Simulation summary

r2SCAN meta-GGA run on indium trifluoride [Pm-3m] finished: avg. Bader vol. (In) = 11.0 Å³, avg. Bader vol. (F) = 16.9 Å³
r2SCAN meta-GGA run on Ag2 Ba1 O2 [I41/amd] finished: avg. Bader vol. (Ag) = 20.5 Å³, avg. Bader vol. (Ba) = 23.9 Å³, avg. Bader vol. (O) = 13.9 Å³
r2SCAN meta-GGA run on Cu4 Ge4 Ho3 [Immm] finished: avg. Bader vol. (Ho) = 15.8 Å³, avg. Bader vol. (Cu) = 14.3 Å³, avg. Bader vol. (Ge) = 21.0 Å³
r2SCAN+rVV10 run on Ga2 S2 Te1 [Cc] finished: avg. Bader vol. (Ga) = 14.4 Å³, avg. Bader vol. (Te) = 36.2 Å³, avg. Bader vol. (S) = 29.6 Å³
r2SCAN+U run on Cl1 Cu6 Ir1 O8 [Fm-3m] finished: avg. Bader vol. (Cu) = 10.6 Å³, avg. Bader vol. (Ir) = 11.6 Å³, avg. Bader vol. (O) = 10.4 Å³, avg. Bader vol. (Cl) = 27.8 Å³
r2SCAN+U run on Bi4CoFe3O8(AsO4)4 [P-1] finished: avg. Bader vol. (Bi) = 16.2 Å³, avg. Bader vol. (Co) = 7.6 Å³, avg. Bader vol. (Fe) = 7.8 Å³, avg. Bader vol. (As) = 7.6 Å³, avg. Bader vol. (O) = 14.1 Å³
r2SCAN meta-GGA run on Ir2 La3 Zn3 [Cmcm] finished: avg. Bader vol. (La) = 23.3 Å³, avg. Bader vol. (Ir) = 26.6 Å³, avg. Bader vol. (Zn) = 19.5 Å³
r2SCAN+U run on B2 Co1 O6 Sr2 [C2/m] finished: avg. Bader vol. (Sr) = 15.7 Å³, avg. Bader vol. (Co) = 9.2 Å³, avg. Bader vol. (B) = 1.6 Å³, avg. Bader vol. (O) = 13.7 Å³
r2SCAN meta-GGA run on Ir2 Zn1 Zr1 [P4/mmm] finished: avg. Bader vol. (Zr) = 11.6 Å³, avg. Bader vol. (Ir) = 20.2 Å³, avg. Bader vol. (Zn) = 10.8 Å³
r2SCAN meta-GGA run on La1 Ni1 Si2 [Cmcm] finished: avg. Bader vol. (La) = 20.6 Å³, avg. Bader vol. (Ni) = 14.8 Å³, avg. Bader vol. (Si) = 18.3 Å³
r2SCAN meta-GGA run on Co9 Hf2 Y1 [R-3m] finished: avg. Bader vol. (Y) = 13.8 Å³, avg. Bader vol. (Hf) = 13.8 Å³, avg. Bader vol. (Co) = 13.5 Å³
r2SCAN+U+rVV10 run on Cu1 Mo1 O6 Te1 [P-421m] finished: avg. Bader vol. (Cu) = 9.4 Å³, avg. Bader vol. (Mo) = 10.0 Å³, avg. Bader vol. (Te) = 15.1 Å³, avg. Bader vol. (O) = 13.5 Å³
r2SCAN meta-GGA run on In8 Pb7 Sr21 [Fm-3m] finished: avg. Bader vol. (Sr) = 24.6 Å³, avg. Bader vol. (In) = 46.7 Å³, avg. Bader vol. (Pb) = 66.3 Å³
r2SCAN meta-GGA run on Cu4 La1 Si3 [P4/mmm] finished: avg. Bader vol. (La) = 20.1 Å³, avg. Bader vol. (Cu) = 14.0 Å³, avg. Bader vol. (Si) = 16.8 Å³
r2SCAN meta-GGA run on As1 La5 Pb3 [P63/mcm] finished: avg. Bader vol. (La) = 26.3 Å³, avg. Bader vol. (Pb) = 46.4 Å³, avg. Bader vol. (As) = 30.4 Å³
r2SCAN+U run on Ba1 Cu2 F6 [C2/m] finished: avg. Bader vol. (Ba) = 26.2 Å³, avg. Bader vol. (Cu) = 9.1 Å³, avg. Bader vol. (F) = 15.6 Å³
r2SCAN meta-GGA run on Ir2 Sm5 [C2/c] finished: avg. Bader vol. (Sm) = 24.4 Å³, avg. Bader vol. (Ir) = 35.7 Å³
r2SCAN+rVV10 run on As2 In1 K1 Li1 [C2/m] finished: avg. Bader vol. (K) = 21.5 Å³, avg. Bader vol. (Li) = 3.9 Å³, avg. Bader vol. (In) = 24.3 Å³, avg. Bader vol. (As) = 37.2 Å³
r2SCAN meta-GGA run on La2Pd5Si2 [P4/mmm] finished: avg. Bader vol. (La) = 19.5 Å³, avg. Bader vol. (Pd) = 19.3 Å³, avg. Bader vol. (Si) = 15.5 Å³
r2SCAN meta-GGA run on Ba1 Cu1 Ge1 [Pnma] finished: avg. Bader vol. (Ba) = 29.9 Å³, avg. Bader vol. (Cu) = 19.7 Å³, avg. Bader vol. (Ge) = 31.5 Å³
r2SCAN meta-GGA run on Ca7 N9 Si2 Ta1 [P21/m] finished: avg. Bader vol. (Ca) = 12.5 Å³, avg. Bader vol. (Ta) = 11.9 Å³, avg. Bader vol. (Si) = 3.4 Å³, avg. Bader vol. (N) = 17.8 Å³
r2SCAN+rVV10 run on Al1 Ga1 Se2 Te2 Zn1 [C2] finished: avg. Bader vol. (Zn) = 15.9 Å³, avg. Bader vol. (Ga) = 16.1 Å³, avg. Bader vol. (Al) = 7.4 Å³, avg. Bader vol. (Te) = 40.6 Å³, avg. Bader vol. (Se) = 34.5 Å³
r2SCAN meta-GGA run on Ga1 La2 N1 Y1 [P4/mmm] finished: avg. Bader vol. (La) = 24.5 Å³, avg. Bader vol. (Y) = 19.0 Å³, avg. Bader vol. (Ga) = 39.8 Å³, avg. Bader vol. (N) = 15.0 Å³
r2SCAN meta-GGA run on Ba1 Pt1 Si1 [P213] finished: avg. Bader vol. (Ba) = 26.4 Å³, avg. Bader vol. (Pt) = 30.3 Å³, avg. Bader vol. (Si) = 17.8 Å³